Calculated properties

| Crystal | Space group | Functional | Hole mass (harmonic mean over directions) [m_e] |
|---|---|---|---|
| MgSnZn<sub>2</sub>Te<sub>4</sub> | I-4, tetragonal | r2SCAN+rVV10+SOC | 0.557 |
| KTlH<sub>2</sub>Cl<sub>4</sub> | I422, tetragonal | r2SCAN+SOC | 0.720 |